At the EAM (force field) level, AgCuTi (P3m1) shows a frequency of the lowest Γ-point optical mode (negative values denote imaginary frequencies) of 73.57 cm^-1.